Simulation summary

Compound, Space group, Functional, Valence spin splitting [meV], Valence spin splitting coefficient α [eV Å], Conduction spin splitting [meV], Conduction spin splitting coefficient α [eV Å]
CsNb4Br11, Pmma, r2SCAN with spin–orbit coupling, 0.00, 0.00, 0.00, 0.00
BaSr4H10, R-3m, r2SCAN with spin–orbit coupling, 0.00, 0.00, 0.00, 0.00
GaSnI2Cl, Cmcm, r2SCAN with spin–orbit coupling, 0.00, 0.00, 0.00, 0.00
LaNb3O9, C2/m, r2SCAN with spin–orbit coupling, 0.00, 0.00, 0.00, 0.00